DFT-r2SCAN gives NaLaTi2O6 (sodium lanthanum titanate) in #31 a mh* along a of 3.2 m_e, a hole mass parallel to the c-axis of 3.3 m_e and a b-axis hole effective mass of 4.4 m_e.
r2SCAN+rVV10 gives Au1 Cs4 F2 H1 in #10 a b-axis hole effective mass of 6.5 m_e, a hole mass parallel to the c-axis of 15 m_e and an effective hole mass mh along the reciprocal axis a* of 24 m_e.
r2SCAN+U gives sodium copper manganese fluoride (Na2CuMnF8) in #12 a hole mass parallel to the c-axis of 11 m_e.
DFT-r2SCAN predicts that CuHgPdO4 in Imma has a mh* along a of 4.2 m_e, a b-axis hole effective mass of 4.3 m_e and a hole mass parallel to the c-axis of 5.0 m_e.
r2SCAN+U predicts that magnesium iron tantalum oxide (Mg2FeTaO6) in #146 has a valence-band hole effective mass within the ab plane of 3.7 m_e and a hole mass parallel to the c-axis of 7.3 m_e.
DFT-r2SCAN predicts that henmilite (Ca2Cu[B(OH)4]2(OH)4) has a hole mass 7° off [110] of 50 m_e.
r2SCAN+rVV10 gives C16H11BrO2 in #2 a hole mass 5° off [1−10] of 2.3 m_e and an effective hole mass mh parallel to [110] of 4.7 m_e.
r2SCAN+rVV10 gives RbCu2HfCl8 in P-1 a hole mass 7° off the c-axis of 15 m_e and a hole effective mass mh* at 8° from the (100) normal of 26 m_e.
r2SCAN+U+rVV10 predicts that Cl12 Ge5 Mn1 in #12 has an effective hole mass along a direction 2° from the a axis of 1.8 m_e, a b-axis hole effective mass of 1.9 m_e and a mh* (2° from c*) of 9.5 m_e.
r2SCAN+rVV10 predicts that CsRb2SbCl6 in R3 has a valence-band hole effective mass within the ab plane of 6.4 m_e and a hole mass parallel to the c-axis of 7.0 m_e.
DFT-r2SCAN predicts that thallium actinium osmium oxide (TlAc2OsO8) in #2 has a hole mass 4° off [1−10] of 4.0 m_e, a hole mass 20° off [110] of 9.7 m_e and a hole mass 14° off the c-axis of 14 m_e.
r2SCAN+U predicts that zinc iron tin oxide (ZnFeSnO4) in #74 has a hole mass parallel to the c-axis of 4.7 m_e and a b-axis hole effective mass of 16 m_e.
DFT-r2SCAN gives Ca4AsS2Cl in I4/mmm a valence-band hole effective mass within the ab plane of 0.60 m_e and a hole mass parallel to the c-axis of 1.0 m_e.
r2SCAN+U gives Ca2 Co1 O6 Po1 in #14 a b-axis hole effective mass of 2.0 m_e, a hole mass 16° off the c-axis of 2.3 m_e and a hole effective mass mh* at 16° from the (100) normal of 2.6 m_e.
DFT-r2SCAN gives lithium platinum rhodium oxide (Li4PtRhO6) in #5 an effective hole mass along a direction 6° from the a axis of 2.9 m_e, a b-axis hole effective mass of 7.9 m_e and a mh* (6° from c*) of 18 m_e.
r2SCAN+rVV10 predicts that lithium yttrium uranium selenide (Li2Y2USe6) in #12 has a b-axis hole effective mass of 14 m_e and an effective hole mass along a direction 10° from the a axis of 29 m_e.
r2SCAN+rVV10 gives As1 K2 S4 Sr1 in #1 a hole mass 5° off [10−1] of 2.0 m_e, a mh* (7° from b) of 4.8 m_e and a hole mass 16° off [1−11] of 11 m_e.
r2SCAN+rVV10 gives C8H14Cu2N6O5 in C2/c a hole mass 3° off [101] of 16 m_e and a hole mass 16° off [10−1] of 44 m_e.
r2SCAN+U+rVV10 predicts that silver cobalt fluoride (AgCo2F12) in #2 has a hole effective mass mh* at 9° from the (100) normal of 4.2 m_e, a hole mass 24° off [01−1] of 13 m_e and a hole mass 10° off [011] of 23 m_e.
r2SCAN+rVV10 gives barium gallium chloride (BaGa2Cl8) in #13 a b-axis hole effective mass of 4.2 m_e, a mh* (7° from c*) of 6.0 m_e and an effective hole mass along a direction 7° from the a axis of 20 m_e.
r2SCAN+rVV10 gives pentahydrite (MgSO4·5H2O) an effective hole mass along a direction 9° from the a axis of 4.7 m_e and a hole mass 7° off [01−1] of 11 m_e.
r2SCAN+U predicts that Ga2V2O7 in C2/c has a mh* along a of 2.6 m_e, an effective mass of holes along c* of 4.4 m_e and a b-axis hole effective mass of 8.9 m_e.
r2SCAN+U predicts that Tl2CuMnCl6 in I4/m has a valence-band hole effective mass within the ab plane of 2.2 m_e and a hole mass parallel to the c-axis of 0.41 m_e.
r2SCAN+rVV10 gives K2NaHoCl6 in P21/c a hole mass 16° off the c-axis of 10 m_e, a b-axis hole effective mass of 24 m_e and a hole effective mass mh* at 16° from the (100) normal of 28 m_e.